First-principles data

| Crystal | Space group | Theory | Result |
|---|---|---|---|
| tetragonal Os₂SrP₂ | I4/mmm | r2SCAN meta-GGA | C_v(50 K) 35.5 J/(mol K); C_v(100 K) 67.0 J/(mol K); C_v(200 K) 99.5 J/(mol K); C_v(298 K) 111.5 J/(mol K); C_v(600 K) 121.0 J/(mol K); C_v(1000 K) 123.5 J/(mol K) |
| Ti3NbIr | P-1 | r2SCAN meta-GGA | E_hull 63 meV atom⁻¹; cohesive energy per atom 5.95 eV/atom; electronic density of states at the Fermi level N(E_F) 1.02 per eV per atom; unrenormalized Sommerfeld coefficient γ_0 12.00 mJ/(mol K²); crystallographic density D_x 8.81 g/cc; formation energy per atom including spin-orbit coupling -0.430 eV/atom |